Simulation summary

| formula | space group | theory | remark | result |
|---|---|---|---|---|
| cubic GaN | - | GFN1-xTB (tight binding) | - | cell volume V (Z = 4) 103.3 Å³ |
| OZn | P4/nmm, #129 | rVV10 | - | cell volume V 55.15 Å³; number of atoms in the cell 4; volume per atom 13.79 Å³ |
| MgZrN2 | I41/amd | r2SCAN | - | cell volume V (Z = 4) 182.9 Å³; volume per atom 11.43 Å³ |
| Ca₂FeN₂ | C2/m, #12 | PBEsol | not the ground state | cell volume V 294.8 Å³; number of atoms in the cell 20 |
| Ge₄SSeTe₂ | Pmm2, #25 | PBE | - | cell volume V (8 atoms) 200.0 Å³ |
| BaNNbO₂ | Pmc2₁, #26 | r2SCAN | - | cell volume V (10 atoms) 144.5 Å³ |
| F₄LiMgTl | I4mm, #107 | SevenNet-l3i5 (machine-learned potential) | - | cell volume V (Z = 2) 225.1 Å³ |
| Cl₂La₂SSe | Pmn2₁, #31 | r2SCAN | - | cell volume V (12 atoms) 296.9 Å³ |